First-principles data

DFT-r2SCAN predicts that ThB4O8 (C2/c) (at 600 K) has a phonon frequency below which 50% of the heat is carried of 99 1/cm and a phonon frequency below which 90% of the heat is carried of 611 1/cm. DFT-HSE06 gives a neutral Pt vacancy (site 1 of 5) in WPt14Pd (P4/mmm) (32-atom cell, from the pure elements) (remark: doubtful: it includes the strain energy of another functional's geometry) a defect formation energy of 1.04 eV. SevenNet-0 (machine-learned potential) predicts that B1 YSe (pressure: 3 GPa) (remark: without LO-TO splitting) has a highest Γ-point phonon frequency of 192 1/cm. r²SCAN+rVV10 predicts that I-42d MgSiAs2(001) on P-4m2 AlInP2(001) [zincblende (100)], fit 3 has a shortest interatomic distance across the interface of 2.27 angstrom. DFT-r2SCAN predicts that Li₈Th₃ZrTe₁₂ (1 0 0) (C2) has a surface energy σ of 0.59 J m⁻². r²SCAN+rVV10 predicts that C₁₄H₁₁O₄Rb (C2/c) has a layer thickness between outermost atomic planes of 13.88 angstrom, a bulk interlayer spacing of 14.40 angstrom and a closest atomic contact between neighboring layers of 2.36 angstrom. DFT-PBEsol gives Cs2MgSiS4 (I-42m) an incompressibility of 26 GPa. DFT-r2SCAN gives Y₂AgAl (P4/mmm) an unsigned quadrupole coupling constant (QCC) of Al of 2.63 MHz and a highest NQR transition frequency for Al of 0.789 MHz. DFT-PBEsol gives Cs2AuBi (Cmcm) a Voigt–Reuss–Hill shear modulus of 4.39 GPa, a Hill Young's modulus EH of 11.79 GPa, a Hill-averaged Poisson ratio of 0.342, a longitudinal wave speed cL in a polycrystal of 1.666 km s⁻¹ and a vt (polycrystal) of 0.816 km s⁻¹. DFT-PBEsol gives ordered Ga₀.₆Al₀.₄As₀.₂P₀.₈ (Imm2) a frequency of the lowest Γ-point optical mode (negative values denote imaginary frequencies) of 69.29 1/cm. r²SCAN with HSE06 band edges gives a manganese substitutional on lithium (Mn(Li)) in ordered LiTa₀.₁₂₅Nb₀.₈₇₅O₃ (R3) (Wyckoff position 3a (0, 0, 0.5)) (remark: further charges may be stable) a (+5/+3) CTL above the VBM of 0.56 eV, a (+5/+3) CTL below the CBM of 4.48 eV, a (+3/+2) CTL above the VBM of 2.80 eV and a (+3/+2) CTL below the CBM of 2.24 eV. DFT-r2SCAN gives Zr₂FeZn (P4/mmm) a mean atoms-in-molecules (AIM) charge on Zr of 1.21 e, a mean atoms-in-molecules (AIM) charge on Fe of -1.26 e and a mean atoms-in-molecules (AIM) charge on Zn of -1.16 e. r²SCAN with HSE06 band edges predicts that a magnesium substitutional on yttrium (Mg(Y)) in yttrium aluminium monoclinic (Y₄Al₂O₉) (Wyckoff position 4e (0.41, 0.63, 0.06), at the chemical potential limit most favorable to the defect) (remark: further charges may be stable) has a defect formation energy E^f for a mid-gap Fermi level of 0.67 eV. r²SCAN+D3(BJ) predicts that Rb₂BiSbO₄ (C2) has an ε∞ (isotropic average) of 3.676 and an isotropically averaged refractive index n(λ → ∞) of 1.917. DFT-r2SCAN predicts that AgVO₃ (R3̄) has a density of states effective mass for electrons of 13 mₑ, a conduction band effective density of states Nc at 300 K of 1.1e+21 cm^-3, an E_CB2 − E_CB1 of 0.11 eV, a hole effective mass of 2.4 mₑ, an effective hole mass for density of states calculations of 4.7 mₑ and an effective valence band density of states (300 K) of 2.6e+20 cm^-3. revPBE predicts that Ca₂InNbO₆ (P2₁/c) has a calculated band gap of 3.33 eV.